According to r2SCAN, Sn$_2$PdBa [R-3m] has an imaginary part of the dielectric constant due to interband transitions at 0.5 eV of 12, an imaginary part of the dielectric constant due to interband transitions at 0.75 eV of 11, an imaginary part of the dielectric constant due to interband transitions at 1 eV of 15, an imaginary part of the dielectric constant due to interband transitions at 1.25 eV of 18, an imaginary part of the dielectric constant due to interband transitions at 1.5 eV of 17 and an imaginary part of the dielectric constant due to interband transitions at 2 eV of 11. According to r2SCAN, In$_7$Pt$_2$La [I4/mmm] has a ρλ product along the least favorable axis of 27.2 ×10⁻¹⁶ Ω m². At the r2SCAN level, Sn$_2$Mg$_6$Sr [P4/mmm] shows a 5s-projected electron count per Sn site in the occupied bands of 1.7, an occupied Sn 5s band centre relative to E$_F$ of -7.48 eV, a 5p-projected electron count per Sn site in the occupied bands of 4.0 and an occupied Sn 5p band centre relative to E$_F$ of -2.36 eV. At the r²SCAN+rVV10 level, YBa$_2$Se$_3$ [C2/m] shows a density of electronic states at ε$_F$ of 0.32 per eV per atom. According to r²SCAN+rVV10, the CsCl-type PbTe(221) surface (top layer half a layer of Pb, then Te) has a vertical relaxation of surface lead (negative towards the centre of the slab) of -0.03 Å. At the HSE06 with spin–orbit coupling level, p-type conduction in AlGeO$_3$ [P-31m] shows a maximum PF/τ at 300 K of 6.5 ×10¹⁰ W/(m K² s), a maximum PF/τ at 600 K of 24 ×10¹⁰ W/(m K² s) and a maximum PF/τ at 900 K of 45 ×10¹⁰ W/(m K² s). At the r²SCAN+U+rVV10 level, FeCuO$_3$ [R-3] shows a net magnetic moment μ of 0.60 μB/atom. According to r²SCAN+U, IrNi$_2$ZnO$_6$ [R3] has a G-modulus of 62.0 GPa, an elastic modulus (E) of 166 GPa, a Poisson ratio (ν) of 0.34, a ρ of 7.65 g/cm³, an inverse volume compressibility of 170 GPa and a universal anisotropic index of 0.66.